First-principles data

r2SCAN predicts that MnRuP (P-62m, hexagonal) has a degree of spin polarisation at the Fermi energy of -62 %.